First-principles data

Compound & Space group & Functional & Result \\
\hline
FeCmO3 & Pnma & r²SCAN+U shifted to the HSE06 gap & onset of direct absorption at 1 per μm 3.67 eV; calculated onset above band gap 0.01 eV; onset of direct absorption at 10 per μm 3.79 eV; direct absorption at 589 nm 0.00 per μm; efficiency of an ideal solar cell 0.5 μm thick by direct absorption 0.6 % \\
ordered PbS$_{0.25}$Se$_{0.5}$Te$_{0.25}$ & Cmme, No. 67 & DFT-r2SCAN & formation energy -0.60 eV per atom \\